First-principles data

According to PET-OMAD-S (machine-learned potential), Al3 As2 P1 in P3m1, trigonal has a volume of the conventional unit cell (Z = 1) of 132.3 Å³.

According to PET-OMat-S+D3(BJ) (machine-learned potential), Ba4 Cu4 S1 Se4 Te1 in P-1, triclinic has a volume of the conventional unit cell of 350.7 Å³ and a number of formula units Z of 1.

At the DFT-r2SCAN level, ZrSn2O6 in Pbcn shows a volume of the conventional unit cell of 435.6 Å³ and a number of formula units Z of 4.

At the DFT-r2SCAN level, Mg2CrIr5B2 in P4/mbm shows a volume of the conventional unit cell (20 atoms) of 258.6 Å³.

According to DFT-PBEsol, La1 Y1 in P-6m2, hexagonal has a volume of the conventional unit cell (Z = 1) of 65.80 Å³.

At the SG4 level, InGa2Bi3 in I-4m2 shows a volume of the conventional unit cell of 403.4 Å³, a number of atoms in the cell of 12 and a volume per atom of 33.62 Å³.

According to DFT-PBEsol, wurtzite InAs has a volume of the conventional unit cell of 112.8 Å³ and a number of atoms in the cell of 4.

At the PET-MAD-S 1.6 (machine-learned potential) level, Ta1 W7 in C2/m, monoclinic shows a volume of the conventional unit cell of 258.6 Å³, a number of formula units Z of 2 and a volume per atom of 16.16 Å³.